Within r²SCAN, Sr3Ca3Zn4 in Amm2 is found to have a VLT (10 nm film) of 51 %, a spectral width of the indefinite-permittivity range of 0.00 eV and an average interband ε₂ between 800 and 2500 nm of 37.
Within r²SCAN, SrYIn4O8 in R3m is found to have a VLT (10 nm film) of 92 %, a spectral width of the indefinite-permittivity range of 0.13 eV and an average interband ε₂ between 800 and 2500 nm of 0.37.
Within r2SCAN+rVV10, Ca3In5Br12 in P-62m is found to have a VLT (10 nm film) of 91 %, a spectral width of the indefinite-permittivity range of 0.00 eV and an average interband ε₂ between 800 and 2500 nm of 1.3.
AgMg2GeTe4 in I-42m was studied in r2SCAN+rVV10, where its VLT (10 nm film) equals 64 %, its spectral width of the indefinite-permittivity range equals 0.10 eV and its average interband ε₂ between 800 and 2500 nm equals 1.9.
Li4Y3ThS8 in R-3m was studied in r²SCAN, where its VLT (10 nm film) equals 94 %, its spectral width of the indefinite-permittivity range equals 0.00 eV and its average interband ε₂ between 800 and 2500 nm equals 0.41.
Within r2SCAN+rVV10, Rb2K3BaBr6 in C2/m is found to have a VLT (10 nm film) of 95 %, a spectral width of the indefinite-permittivity range of 0.49 eV and an average interband ε₂ between 800 and 2500 nm of 0.53.
Within r²SCAN, Hf3Zr5N8 in R-3m is found to have a VLT (10 nm film) of 63 %, a spectral width of the indefinite-permittivity range of 0.00 eV and an average interband ε₂ between 800 and 2500 nm of 16.
SrCaN in C2/m was studied in r2SCAN+rVV10, where its VLT (10 nm film) equals 63 %, its spectral width of the indefinite-permittivity range equals 0.91 eV and its average interband ε₂ between 800 and 2500 nm equals 0.19.